{"compound": "C16H48Si8", "space_group": "P-1, triclinic", "method": "r2SCAN+rVV10", "elastic tensor component C45 [GPa]": -0.6, "elastic tensor component C46 [GPa]": -0.4, "elastic tensor component C56 [GPa]": 0.1}
{"compound": "La3AuZn2", "space_group": "P4/mmm, tetragonal", "method": "r2SCAN meta-GGA", "elastic tensor component C11 [GPa]": 87.1, "elastic tensor component C12 [GPa]": 42.2, "elastic tensor component C13 [GPa]": 41.6, "elastic tensor component C33 [GPa]": 79.9, "elastic tensor component C44 [GPa]": 28.1, "elastic tensor component C66 [GPa]": 34.0}
{"compound": "Na2Sb2(C2O4)F6", "space_group": "C2/c, monoclinic", "method": "r2SCAN meta-GGA", "elastic tensor component C46 [GPa]": -6.6}
{"compound": "LaPTe", "space_group": "Pnma, orthorhombic", "method": "r2SCAN+rVV10", "elastic tensor component C44 [GPa]": 28.8, "elastic tensor component C55 [GPa]": 27.1, "elastic tensor component C66 [GPa]": 29.0}
{"compound": "Rh4PdPt3", "space_group": "C2/m, monoclinic", "method": "r2SCAN meta-GGA", "elastic tensor component C44 [GPa]": 119, "elastic tensor component C55 [GPa]": 97.0, "elastic tensor component C66 [GPa]": 131, "elastic tensor component C15 [GPa]": -38.9, "elastic tensor component C35 [GPa]": 20.9}
{"compound": "Ni3Ti-type ZrPt3", "method": "r2SCAN meta-GGA", "elastic tensor component C11 [GPa]": 399, "elastic tensor component C12 [GPa]": 169, "elastic tensor component C13 [GPa]": 157, "elastic tensor component C33 [GPa]": 409, "elastic tensor component C44 [GPa]": 94.6}
{"compound": "Ba2CeCu2S5", "space_group": "C2/m, monoclinic", "method": "r2SCAN meta-GGA", "elastic tensor component C11 [GPa]": 80.1, "elastic tensor component C12 [GPa]": 39.8, "elastic tensor component C13 [GPa]": 41.2, "elastic tensor component C22 [GPa]": 113, "elastic tensor component C23 [GPa]": 24.1, "elastic tensor component C33 [GPa]": 90.5}
{"compound": "La5Sc", "space_group": "Cmmm, orthorhombic", "method": "r2SCAN meta-GGA", "elastic tensor component C11 [GPa]": 38.1, "elastic tensor component C12 [GPa]": 15.4, "elastic tensor component C13 [GPa]": 16.1, "elastic tensor component C22 [GPa]": 43.0, "elastic tensor component C23 [GPa]": 15.8, "elastic tensor component C33 [GPa]": 37.1}